DFT results

## cubic perovskite thallium manganese fluoride
DFT-PBE results
remark: not the ground state
unit cell volume: 79.56 Å³
number of formula units Z: 1

## BaIr (Pnma)
DFT-PBEsol results
volume of the unit cell (Z = 4): 238.8 Å³

## La6In2GaGe (F222)
DFT-PBEsol results
unit-cell volume: 1148 Å³
number of formula units Z: 4

## B2 PtZr
PET-OMat-S (machine-learned potential) results
volume of the conventional unit cell (2 atoms): 37.77 Å³
volume per atom: 18.88 Å³

## yttrium(III) chloride (C2/m)
PBE+D3(BJ) results
unit-cell volume: 472.4 Å³
number of formula units Z: 4

## SrP (C2/m)
HISS results
conventional cell volume: 509.0 Å³
number of formula units Z: 8

## chalcopyrite MgSnAs2
DFT (r2SCAN) results
unit cell volume (Z = 4): 442.4 Å³

## mercuric selenide (Pnma)
r2SCAN+rVV10 results
cell volume V: 215.8 Å³
number of formula units Z: 4

## MgPdPtGe2 (I-4m2)
hybrid DFT (HSE06) results
unit-cell volume (Z = 2): 180.3 Å³

## A15 trivanadium silicide
DFT-PBEsol results
unit cell volume (8 atoms): 100.5 Å³
volume per atom: 12.57 Å³

## bismuth thiophosphate (Ibca)
BLYP results
unit-cell volume (Z = 16): 2778 Å³

## PrPt3Hg5 (Amm2)
DFT (r2SCAN) results
unit-cell volume: 384.7 Å³
number of formula units Z: 2

## V5Pt (Cmmm)
DFT (r2SCAN) results
unit cell volume: 161.5 Å³
number of atoms in the cell: 12

## ZrVSe4 (Pc)
SevenNet-0 (machine-learned potential) results
cell volume: 262.5 Å³
number of atoms in the cell: 12

## Pd2PtCu (P4/mmm)
hybrid DFT (HSE06) results
volume of the unit cell (4 atoms): 57.18 Å³
volume per atom: 14.30 Å³

## H6B8O15 (Pc)
r2SCAN+rVV10 results
cell volume V (58 atoms): 399.0 Å³

## MoVC2 (P-3m1)
DFT-PBEsol results
conventional cell volume: 38.90 Å³
number of formula units Z: 1

## MoSi (P213)
PET-MAD-S 1.6 (machine-learned potential) results
unit cell volume (Z = 4): 113.4 Å³
volume per atom: 14.17 Å³

## Y6Al2C (Fm-3m)
DFT (r2SCAN) results
unit-cell volume: 914.0 Å³
number of atoms in the cell: 36

## SnS2 (P21/c)
HSE06+D3 results
unit-cell volume (Z = 8): 639.8 Å³

## Ca3Mg2Al4Si4P2 (P-3m1)
DFT (r2SCAN) results
cell volume (15 atoms): 318.4 Å³

## MnCo2Si2 (C2/m)
DFT (r2SCAN) results
unit cell volume (Z = 2): 120.5 Å³

## CaLa3Te4 (Cmmm)
DFT (r2SCAN) results
unit cell volume: 540.1 Å³
number of formula units Z: 2
volume per atom: 33.76 Å³

## Ca2AuAs (Fm-3m)
DFT-PBEsol results
volume of the conventional unit cell: 364.7 Å³
number of formula units Z: 4